First-principles data

1. Si: silicon with 1 C, 1 F and 1 H added, and 3 Si removed, in charge state −1, structure 0cfb68: PBEsol energy relative to the initial configuration -2.69 eV